First-principles data

* Zr3Te2 in I4/mmm: the RPA on formation and cohesion (on r2SCAN's orbitals) (remark: from hcp Zr) formation energy by the RPA -0.82 eV per atom